Simulation summary

Ag2CuAsO4 in P1, triclinic by r²SCAN => phonon contribution to the entropy (T = 50 K) 36.8 J/(mol K), phonon contribution to the entropy (T = 100 K) 90.4 J/(mol K), phonon contribution to the entropy (T = 200 K) 173.6 J/(mol K), phonon contribution to the entropy (T = 298 K) 234.4 J/(mol K), phonon contribution to the entropy (T = 600 K) 358.4 J/(mol K), phonon contribution to the entropy (T = 1000 K) 456.0 J/(mol K)
type-I clathrate elemental silicon (Si) by r²SCAN => phonon contribution to the entropy (T = 50 K) 0.8 J/(mol K), phonon contribution to the entropy (T = 100 K) 3.9 J/(mol K), phonon contribution to the entropy (T = 200 K) 12.0 J/(mol K), phonon contribution to the entropy (T = 298 K) 19.2 J/(mol K), phonon contribution to the entropy (T = 600 K) 34.6 J/(mol K), phonon contribution to the entropy (T = 1000 K) 46.9 J/(mol K); vs observed: Si (Fd-3m): standard entropy = 18.7 J/(mol K) (298.2 K, heat capacity integration)
HfCr2 in Fd-3m by r²SCAN => phonon contribution to the entropy (T = 50 K) 6.9 J/(mol K), phonon contribution to the entropy (T = 100 K) 27.9 J/(mol K), phonon contribution to the entropy (T = 200 K) 66.3 J/(mol K), phonon contribution to the entropy (T = 298 K) 93.3 J/(mol K), phonon contribution to the entropy (T = 600 K) 143.7 J/(mol K), phonon contribution to the entropy (T = 1000 K) 181.5 J/(mol K)
ZnInGaO4 (IGZO) in Cmcm, orthorhombic by r²SCAN => phonon contribution to the entropy (T = 50 K) 9.8 J/(mol K), phonon contribution to the entropy (T = 100 K) 37.1 J/(mol K), phonon contribution to the entropy (T = 200 K) 94.5 J/(mol K), phonon contribution to the entropy (T = 298 K) 143.5 J/(mol K), phonon contribution to the entropy (T = 600 K) 249.2 J/(mol K), phonon contribution to the entropy (T = 1000 K) 333.9 J/(mol K)
MnInMoF6 in P-31c by r2SCAN+U => phonon contribution to the entropy (T = 50 K) 46.8 J/(mol K), phonon contribution to the entropy (T = 100 K) 107.1 J/(mol K), phonon contribution to the entropy (T = 200 K) 207.9 J/(mol K), phonon contribution to the entropy (T = 298 K) 282.6 J/(mol K), phonon contribution to the entropy (T = 600 K) 428.4 J/(mol K), phonon contribution to the entropy (T = 1000 K) 540.9 J/(mol K)
ZrVSi2O7 in C2, monoclinic by r2SCAN+U => phonon contribution to the entropy (T = 100 K) 35 J/(mol K), phonon contribution to the entropy (T = 200 K) 107 J/(mol K), phonon contribution to the entropy (T = 298 K) 170 J/(mol K), phonon contribution to the entropy (T = 600 K) 321 J/(mol K), phonon contribution to the entropy (T = 1000 K) 450 J/(mol K)
CaCu2Si2 in I4/mmm, tetragonal by r²SCAN => phonon contribution to the entropy (T = 50 K) 9.0 J/(mol K), phonon contribution to the entropy (T = 100 K) 39.0 J/(mol K), phonon contribution to the entropy (T = 200 K) 97.0 J/(mol K), phonon contribution to the entropy (T = 298 K) 140.0 J/(mol K), phonon contribution to the entropy (T = 600 K) 222.5 J/(mol K), phonon contribution to the entropy (T = 1000 K) 285.5 J/(mol K)
Nb2NiRuSn2 in I-42d by r²SCAN => phonon contribution to the entropy (T = 50 K) 12.6 J/(mol K), phonon contribution to the entropy (T = 100 K) 54.0 J/(mol K), phonon contribution to the entropy (T = 200 K) 131.4 J/(mol K), phonon contribution to the entropy (T = 298 K) 185.4 J/(mol K), phonon contribution to the entropy (T = 600 K) 286.2 J/(mol K), phonon contribution to the entropy (T = 1000 K) 361.8 J/(mol K)
CrSbO4 in Cmmm by r2SCAN+U => phonon contribution to the entropy (T = 50 K) 2.4 J/(mol K), phonon contribution to the entropy (T = 100 K) 15.6 J/(mol K), phonon contribution to the entropy (T = 200 K) 52.8 J/(mol K), phonon contribution to the entropy (T = 298 K) 89.4 J/(mol K), phonon contribution to the entropy (T = 600 K) 175.2 J/(mol K), phonon contribution to the entropy (T = 1000 K) 247.2 J/(mol K)
WRu3 in P63/mmc by r²SCAN => phonon contribution to the entropy (T = 50 K) 8.4 J/(mol K), phonon contribution to the entropy (T = 100 K) 37.6 J/(mol K), phonon contribution to the entropy (T = 200 K) 90.8 J/(mol K), phonon contribution to the entropy (T = 298 K) 127.2 J/(mol K), phonon contribution to the entropy (T = 600 K) 194.4 J/(mol K), phonon contribution to the entropy (T = 1000 K) 245.2 J/(mol K)
La2Cu2O2SeS in P4mm, tetragonal by r²SCAN => phonon contribution to the entropy (T = 50 K) 35.2 J/(mol K), phonon contribution to the entropy (T = 100 K) 98.4 J/(mol K), phonon contribution to the entropy (T = 200 K) 197.6 J/(mol K), phonon contribution to the entropy (T = 298 K) 266.4 J/(mol K), phonon contribution to the entropy (T = 600 K) 398.4 J/(mol K), phonon contribution to the entropy (T = 1000 K) 499.2 J/(mol K)
Hf2ZrC2 in R-3m by r²SCAN => phonon contribution to the entropy (T = 50 K) 8.0 J/(mol K), phonon contribution to the entropy (T = 100 K) 32.0 J/(mol K), phonon contribution to the entropy (T = 200 K) 77.5 J/(mol K), phonon contribution to the entropy (T = 298 K) 114.0 J/(mol K), phonon contribution to the entropy (T = 600 K) 190.5 J/(mol K), phonon contribution to the entropy (T = 1000 K) 251.5 J/(mol K)